| Crystal | Symmetry | System | Method | Remark | Result |
|---|---|---|---|---|---|
| Ag1 Ba2 Li1 Sb2 | P-6m2 | - | r2SCAN | - | volume 31.9 Å³ per atom |
| Al1 Ni1 Ta4 | I422 | - | r2SCAN | - | net moment 0.00 μB per atom |
| Cu5 In1 O4 | P2/c | - | r2SCAN+rVV10 | - | energy of formation -0.80 eV per atom |
| Mn1 Mo4 Ta5 | P4/mmm | - | r2SCAN | - | colour CIELAB (L*) 77; colour CIELAB (a*) 1; colour CIELAB (b*) 0.00; colour CIELAB (C*) 1 |
| interface of GaAs with Ga0.4375Al0.5625As on a (110) GaAs substrate | - | - | HSE06+SOC | - | electron barrier from the first layer into the second 0.317 eV; hole barrier from the first layer into the second 0.321 eV; calculated first layer's gap 1.304 eV; calculated second layer's gap 1.943 eV |
| cubic Laves phase ZrFe2 | - | -0.5% biaxial strain in the (001) plane | SevenNet-0 (machine-learned potential) | - | energy relative to the unstrained cell 0.450 meV/atom; mean in-plane stress, positive in tension -0.996 GPa |
| Pd(111) on Sr-ended SrHfO3(101) (orthorhombic perovskite structure) | - | - | r2SCAN+rVV10 | - | spacing 2.39 Å |
| Al5 Fe2 Ti1 | I4/mmm | - | PBEsol | doubtful: it relaxed to a cell whose proportions differ from the given one's by over 8% | net moment 0.18 μB per atom |
| Sr4Ag3Ga | Pmm2 | - | r2SCAN | - | permittivity at 633 nm (ε1) -6.7; permittivity at 633 nm (ε2) 9.3 |
| rubidium iron tetrafluoride | P4/mmm | - | r2SCAN+U | - | mean Bader basin volume (Rb) 27.7 Å³; mean Bader basin volume (Fe) 7.1 Å³; mean Bader basin volume (F) 15.6 Å³ |
| La1 S6 Y4 | Cmcm | - | r2SCAN | - | mean Bader basin volume (La) 21.2 Å³; mean Bader basin volume (Y) 15.1 Å³; mean Bader basin volume (S) 28.3 Å³ |
| Ca7Au3 | Pbca | - | r2SCAN | - | mean Bader basin volume (Ca) 20.1 Å³; mean Bader basin volume (Au) 57.3 Å³ |